Computed values

According to r²SCAN, Nb6V (space group R-3) (-0.75% biaxial strain in the (0001) plane) has an ε⊥ (normal to the (0001) plane) of 1.044 %.
According to r²SCAN, rhombohedral HfPd4Al3 (space group R-3m, rhombohedral) ((0001) in-plane biaxial strain of -2%) has an ε⊥ (normal to the (0001) plane) of 2.739 %.